DFT results

TiCoPt2 (#139) / DFT (r2SCAN) / reflectivity for light of wavelength 450 nm: 61 % / reflectivity for light of wavelength 550 nm: 59 % / reflectivity for light of wavelength 633 nm: 57 % / reflectivity for light of wavelength 650 nm: 57 %
CuHfSnS3 (Pmma) / r2SCAN+rVV10 / reflectivity for light of wavelength 450 nm: 38 % / reflectivity for light of wavelength 550 nm: 31 % / reflectivity for light of wavelength 633 nm: 30 % / reflectivity for light of wavelength 650 nm: 31 %
Fe3GaAl (#166) / DFT (r2SCAN) / reflectivity for light of wavelength 450 nm: 55 % / reflectivity for light of wavelength 550 nm: 59 % / reflectivity for light of wavelength 633 nm: 61 % / reflectivity for light of wavelength 650 nm: 60 %
Ba2AgAu6Sn (C2/m) / DFT (r2SCAN) / reflectivity for light of wavelength 450 nm: 55 % / reflectivity for light of wavelength 550 nm: 61 % / reflectivity for light of wavelength 633 nm: 63 % / reflectivity for light of wavelength 650 nm: 63 %
V3Mn (R-3m) / DFT (r2SCAN) / reflectivity for light of wavelength 450 nm: 58 % / reflectivity for light of wavelength 550 nm: 60 % / reflectivity for light of wavelength 633 nm: 61 % / reflectivity for light of wavelength 650 nm: 61 %
MgGaF6 (#225) / DFT (r2SCAN) / reflectivity for light of wavelength 450 nm: 1 % / reflectivity for light of wavelength 550 nm: 0.0 % / reflectivity for light of wavelength 633 nm: 1 % / reflectivity for light of wavelength 650 nm: 1 %
RuSn (#221) / DFT (r2SCAN) / reflectivity for light of wavelength 450 nm: 44 % / reflectivity for light of wavelength 550 nm: 55 % / reflectivity for light of wavelength 633 nm: 52 % / reflectivity for light of wavelength 650 nm: 50 %
La2PdAu4Ga3 (#115) / DFT (r2SCAN) / reflectivity for light of wavelength 450 nm: 48 % / reflectivity for light of wavelength 550 nm: 55 % / reflectivity for light of wavelength 633 nm: 56 % / reflectivity for light of wavelength 650 nm: 58 %
Mg3Pd3Ga8 (#71) / DFT (r2SCAN) / reflectivity for light of wavelength 450 nm: 65 % / reflectivity for light of wavelength 550 nm: 64 % / reflectivity for light of wavelength 633 nm: 64 % / reflectivity for light of wavelength 650 nm: 64 %
TaP2Se6 (#146) / r2SCAN+rVV10 / reflectivity for light of wavelength 450 nm: 30 % / reflectivity for light of wavelength 550 nm: 36 % / reflectivity for light of wavelength 633 nm: 39 % / reflectivity for light of wavelength 650 nm: 39 %
LaRhIn (#189) / DFT (r2SCAN) / reflectivity for light of wavelength 450 nm: 54 % / reflectivity for light of wavelength 550 nm: 53 % / reflectivity for light of wavelength 633 nm: 51 % / reflectivity for light of wavelength 650 nm: 49 %
La8SbP3Te4 (#166) / r2SCAN+rVV10 / reflectivity for light of wavelength 450 nm: 28 % / reflectivity for light of wavelength 550 nm: 28 % / reflectivity for light of wavelength 633 nm: 23 % / reflectivity for light of wavelength 650 nm: 22 %